First-principles data

Calculations on In₄AsSe₃ (I4/mmm, no. 139) with r2SCAN+rVV10 yield a reflectance at 450 nm of 42 %, a reflectance at 550 nm of 28 %, a reflectance at 633 nm of 17 % and a reflectance at 650 nm of 18 %.
With r²SCAN, we obtain for ScNi₆Si₆ (scandium nickel silicide) (P6/mmm, no. 191) a reflectance at 450 nm of 44 %, a reflectance at 550 nm of 48 %, a reflectance at 633 nm of 52 % and a reflectance at 650 nm of 51 %.
Calculations on V5Ni4P4 (I4/m) with r²SCAN yield a reflectance at 450 nm of 49 %, a reflectance at 550 nm of 51 %, a reflectance at 633 nm of 54 % and a reflectance at 650 nm of 55 %.
With r²SCAN, we obtain for Sc₆Ni₂Ga intermetallic (Immm, no. 71) a reflectance at 450 nm of 48 %, a reflectance at 550 nm of 54 %, a reflectance at 633 nm of 55 % and a reflectance at 650 nm of 56 %.
With r²SCAN, we obtain for Hf₂Rh₅AlB₂ (hafnium rhodium aluminum boride) (P4/mbm, no. 127) a reflectance at 450 nm of 44 %, a reflectance at 550 nm of 49 %, a reflectance at 633 nm of 51 % and a reflectance at 650 nm of 52 %.
With r2SCAN+rVV10, we obtain for Sr₆Bi₃O₂ (strontium bismuth oxide) (I4/mmm, no. 139) a reflectance at 450 nm of 25 %, a reflectance at 550 nm of 23 %, a reflectance at 633 nm of 18 % and a reflectance at 650 nm of 17 %.
Calculations on LiEu₂IrO₆ (lithium europium iridium oxide) (P2₁/c, no. 14) with r²SCAN yield a reflectance at 450 nm of 20 %, a reflectance at 550 nm of 24 %, a reflectance at 633 nm of 18 % and a reflectance at 650 nm of 17 %.
With r²SCAN, we obtain for Ca₂Rh₅B₄ (calcium rhodium boride) (Fmmm, no. 69) a reflectance at 450 nm of 44 %, a reflectance at 550 nm of 48 %, a reflectance at 633 nm of 54 % and a reflectance at 650 nm of 55 %.
Calculations on Y₅Ge₃C (P6₃/mcm, no. 193) with r²SCAN yield a reflectance at 450 nm of 41 %, a reflectance at 550 nm of 45 %, a reflectance at 633 nm of 41 % and a reflectance at 650 nm of 40 %.
Calculations on Ba₂Pd₆GeSb (C2/m, no. 12) with r²SCAN yield a reflectance at 450 nm of 51 %, a reflectance at 550 nm of 50 %, a reflectance at 633 nm of 49 % and a reflectance at 650 nm of 49 %.
Calculations on Ni₂Al intermetallic (Pnma, no. 62) with r²SCAN yield a reflectance at 450 nm of 49 %, a reflectance at 550 nm of 57 %, a reflectance at 633 nm of 61 % and a reflectance at 650 nm of 62 %.
Calculations on Y₂Ni₂Ga intermetallic (Immm, no. 71) with r²SCAN yield a reflectance at 450 nm of 54 %, a reflectance at 550 nm of 55 %, a reflectance at 633 nm of 53 % and a reflectance at 650 nm of 54 %.
Calculations on Hf₆SnBi intermetallic (Pm3̄, no. 200) with r²SCAN yield a reflectance at 450 nm of 51 %, a reflectance at 550 nm of 49 %, a reflectance at 633 nm of 53 % and a reflectance at 650 nm of 54 %.
Calculations on Pt₃Ag intermetallic (P4/mmm, no. 123) with r²SCAN yield a reflectance at 450 nm of 64 %, a reflectance at 550 nm of 70 %, a reflectance at 633 nm of 73 % and a reflectance at 650 nm of 73 %.
With r²SCAN, we obtain for SrRh2Ge2 (I4/mmm) a reflectance at 450 nm of 45 %, a reflectance at 550 nm of 42 %, a reflectance at 633 nm of 47 % and a reflectance at 650 nm of 48 %.
With r²SCAN, we obtain for BaPt₆Al₁₂ intermetallic (R3̄m, no. 166) a reflectance at 450 nm of 55 %, a reflectance at 550 nm of 54 %, a reflectance at 633 nm of 56 % and a reflectance at 650 nm of 56 %.